[r²SCAN] ordered Ga₀.₅Al₀.₅N (space group P3m1, No. 156): theoretical band gap of the nonpolar reference structure = 2.42 eV